GGA-PBE run on Cr2Ni3B6 (Amm2) finished: unit cell volume = 174.9 Å³, number of formula units Z = 2
r²SCAN run on Cs2Cd2PBi (No. 99) finished: unit cell volume (6 atoms) = 206.1 Å³, volume per atom = 34.35 Å³
r²SCAN run on Ga3Al3N5Sb (No. 25) finished: unit cell volume (Z = 1) = 169.2 Å³
GGA-PBEsol run on PtAg2H2 (No. 71) finished: unit cell volume = 113.7 Å³, number of atoms in the cell = 10
GGA-PBEsol run on FeCoPt2 (No. 225) (remark: not the ground state) finished: unit cell volume (Z = 4) = 213.2 Å³
r²SCAN run on RhBC2N2 (P-4m2) finished: unit cell volume = 52.14 Å³, number of formula units Z = 1, volume per atom = 8.690 Å³
GGA-PBE run on VNbC2 (No. 187) finished: unit cell volume = 40.75 Å³, number of formula units Z = 1
GGA-PBEsol run on Hf2SiGe (No. 51) finished: unit cell volume = 159.2 Å³, number of formula units Z = 2
r²SCAN run on La3Mg2Zn (No. 123) finished: unit cell volume = 178.3 Å³, number of atoms in the cell = 6
r²SCAN run on PtNi5 (No. 123) finished: unit cell volume = 68.92 Å³, number of atoms in the cell = 6, volume per atom = 11.49 Å³
GGA-PBEsol run on Co2AgPd2Si5 (No. 99) finished: unit cell volume (10 atoms) = 130.0 Å³
HSE run on ZnRuS4 (No. 14) finished: unit cell volume = 192.2 Å³, number of formula units Z = 2
r²SCAN run on Hf2Ni2Sn (No. 156) finished: unit cell volume = 354.4 Å³, number of formula units Z = 4, volume per atom = 17.72 Å³
r²SCAN run on Ba2P2Se6 (No. 14) finished: unit cell volume = 592.6 Å³, number of formula units Z = 2
r²SCAN run on YCuBC (No. 129) finished: unit cell volume = 100.7 Å³, number of formula units Z = 2
DFT-LDA run on PbBi2Te4 (R3m) finished: unit cell volume (hexagonal axes, 21 atoms) = 693.1 Å³
r²SCAN run on LiB2F7 (C2/m) finished: unit cell volume (Z = 2) = 240.6 Å³
r²SCAN run on La2PdAu3Si4 (No. 115) finished: unit cell volume = 193.8 Å³, number of formula units Z = 1, volume per atom = 19.38 Å³
DFT-LDA run on ScAuZnIn (No. 216) finished: unit cell volume (Z = 4) = 279.7 Å³
r²SCAN run on Ni2Pd6Cu3 (No. 2) finished: unit cell volume = 147.6 Å³, number of formula units Z = 1
GGA-PBEsol run on In5PAs2Sb2 (No. 119) finished: unit cell volume = 600.2 Å³, number of atoms in the cell = 20
PET-OMAD-S (machine-learned potential) run on SrCaAuAs (F-43m) finished: unit cell volume (16 atoms) = 394.9 Å³
HSE run on Co2Pt2Ni3Al7 (No. 123) finished: unit cell volume = 172.4 Å³, number of atoms in the cell = 14
r2SCAN+rVV10 run on Cs2NaInBi2 (No. 72) finished: unit cell volume = 973.0 Å³, number of atoms in the cell = 24
HSE run on Hf7Ge16SiO48 (No. 3) finished: unit cell volume (Z = 1) = 987.1 Å³
r²SCAN run on NiGa3O3 (No. 8) finished: unit cell volume = 1555 Å³, number of formula units Z = 20
r2SCANh run on PbZn7Ga16Ge8N32 (I-42m) finished: unit cell volume (Z = 2) = 1471 Å³, volume per atom = 11.49 Å³
r2SCAN+rVV10 run on dolomite-type BaTi(BO3)2 (No. 148) finished: unit cell volume (hexagonal axes) = 355.5 Å³, number of formula units Z = 3, volume per atom = 11.85 Å³
GFN1-xTB (tight binding) run on InGa2P3 (P3m1) finished: unit cell volume (Z = 1) = 140.7 Å³
r2SCAN+rVV10 run on Na3Co2S2Cl3 (No. 139) finished: unit cell volume = 387.0 Å³, number of formula units Z = 2
r²SCAN run on Ba2AuIn5 (No. 63) finished: unit cell volume = 963.5 Å³, number of formula units Z = 4
r2SCAN+D3(BJ) run on CdHg2Zn2S5 (No. 160) finished: unit cell volume (hexagonal axes, 30 atoms) = 684.1 Å³, volume per atom = 22.80 Å³